ordered BaS0.25Se0.75 in #123 by PET-OMAD-S (machine-learned potential) -> lowest zone-center optical phonon frequency (negative if imaginary) 36.25 1/cm, mean κ_lat (T = 300 K) 3.873 W/(m K), lattice thermal conductivity κ⊥ (normal to c) at 300 K 4.136 W/(m K), lattice thermal conductivity parallel to c (300 K) 3.346 W/(m K), direction-averaged lattice contribution to the thermal conductivity at 300 K with every element isotopically pure 3.903 W/(m K)
Pt5AlP in P4/mmm by r²SCAN+SOC (remark: The undoped crystal's own electrons and holes change the coefficient by 10 μV/K or more up to 10²⁰ per cm³ at 300 K, up to 10²¹ at 600 K and up to 10²¹ at 900 K, and the second set's often at heavier doping and lower temperature too. Those values, of which some even have their sign reversed, hang on the overlap, and on giving electrons and holes the same relaxation time. r2SCAN can close a real gap. HSE06 gives these bands no gap) -> undoped electrical conductivity over relaxation time at 300 K 170 ×10¹⁸ per Ω m s, undoped electrical conductivity over relaxation time at 600 K 170 ×10¹⁸ per Ω m s, undoped electrical conductivity over relaxation time at 900 K 180 ×10¹⁸ per Ω m s
α-quartz SiO2 in #154, Au incorporated on the Si sublattice (Au_Si), Au doping level: 16.7% by AK13 -> total spin magnetic moment of the cell 1 μ_B, maximum spin magnetic moment on a single atom 0.273 μ_B
AlAgSiTe4 in #82, p-type carriers by HSE06+SOC -> S at carrier concentration 1e+18 cm⁻³ and T = 300 K 409 uV/K, S at carrier concentration 1e+19 cm⁻³ and T = 300 K 234 uV/K, S at carrier concentration 1e+20 cm⁻³ and T = 300 K 123 uV/K, S at carrier concentration 1e+21 cm⁻³ and T = 300 K 56 uV/K